{"formula": "Ba2ScPuS6", "sg": "P21/c", "xc": "r2SCAN+rVV10", "field gradient Vzz (Ba) [×10²¹ V/m²]": -3.99, "field gradient's asymmetry (Ba)": 0.90, "quadrupole coupling size (Ba) [MHz]": 22.8, "highest NQR line (Ba) [MHz]": 12.8, "field gradient Vzz (Sc) [×10²¹ V/m²]": 0.35, "field gradient's asymmetry (Sc)": 0.17}
{"formula": "amorphous ZnO-Ga₂O₃ (molar ratio 68.4:31.6)", "xc": "r2SCAN+rVV10", "remark": "a learned potential made the glass", "harmonic heat capacity (100 K) [J/(g K)]": 0.227, "harmonic heat capacity (150 K) [J/(g K)]": 0.323, "harmonic heat capacity (200 K) [J/(g K)]": 0.397, "harmonic heat capacity (250 K) [J/(g K)]": 0.453, "harmonic heat capacity (300 K) [J/(g K)]": 0.493, "harmonic heat capacity (400 K) [J/(g K)]": 0.546}
{"formula": "SrPtGe₂", "sg": "No. 166", "xc": "vdW-DF3-opt1", "volume [Å³ per atom]": 21}
{"formula": "Zr₂MoN₂", "sg": "No. 129", "xc": "GGA-PBEsol", "resistivity at 300 K [μΩ cm]": 12}
{"formula": "FrCdCl₃", "sg": "No. 221", "case": "+1.5% shear strain between [110] and [001]", "xc": "DD-RSH-CAM", "calculated smallest direct gap [eV]": 5.125}
{"formula": "Pb₃GeS₄", "sg": "No. 31", "case": "(101) face", "xc": "r2SCAN+rVV10", "surface energy [J/m²]": 0.4}
{"formula": "Sr3AsN", "sg": "C2/m", "xc": "r2SCAN+rVV10 shifted to the HSE06 gap", "refractive index at long wavelengths": 2.81, "electronic permittivity": 7.88, "refractive index at 589 nm": 3.27, "birefringence at long wavelengths": 0.425, "birefringence at 589 nm": 0.542, "onset of direct absorption at 1 per μm [eV]": 1.26}
{"formula": "ZnIn2Te2S2", "sg": "P1", "xc": "r2SCAN+rVV10", "calculated least direct gap [eV]": 1.38, "calculated band gap with spin-orbit coupling [eV]": 1.31}